formula; space group; method; E_f [eV atom⁻¹]
AgF4Rh; C2/c; r2SCAN meta-GGA; -1.57
Ag2UO4; I4/mmm; SevenNet-0 (machine-learned potential); -1.76
InPd5S; P4/mmm; r2SCAN meta-GGA; -0.42
PbC4O4; I41/amd; r2SCAN meta-GGA; -0.69